DFT results

NiRh3Ge4 [Pm] was studied in r2SCAN, where its orbital-resolved DOS at E<sub>F</sub> for Ni 3d (eV⁻¹ per Ni atom) equals 0.25, its orbital-resolved DOS at E<sub>F</sub> for Rh 4d (eV⁻¹ per Rh atom) equals 0.36, its orbital-resolved DOS at E<sub>F</sub> for Ge 4s (eV⁻¹ per Ge atom) equals 0.029 and its orbital-resolved DOS at E<sub>F</sub> for Ge 4p (eV⁻¹ per Ge atom) equals 0.21.

intermetallic Sc<sub>6</sub>Mg<sub>7</sub> [R-3m] was studied in r2SCAN, where its orbital-resolved DOS at E<sub>F</sub> for Sc 3d (eV⁻¹ per Sc atom) equals 1.84.